First-principles data

MACE-MPA-0 (machine-learned potential) predicts that PdNi5 (Cmmm) has a volume of the unit cell (Z = 2) of 140.7 Å³.